r2SCAN run on ZrO2 (No. 29), temperature: 600 finished: maximum directional lattice thermal conductivity at 600 K from the Boltzmann transport equation with r2SCAN = 5.32 W/m-K, lowest principal lattice thermal conductivity at 600 K from the phonon Boltzmann equation with r2SCAN force constants = 4.17 W/m-K, max-to-min anisotropy ratio of the phonon thermal conductivity at 600 K from r²SCAN BTE calculations = 1.28, isotropic average of the lattice thermal conductivity tensor at 600 K without isotopic disorder (phonon Boltzmann equation, r2SCAN meta-GGA) = 4.72 W/m-K, mean fractional phonon linewidth at T = 600 K from r²SCAN Boltzmann transport calculations = 4.1 %, cutoff MFP giving half of the total lattice thermal conductivity at 600 K by the BTE with the r2SCAN meta-GGA = 12.6 nm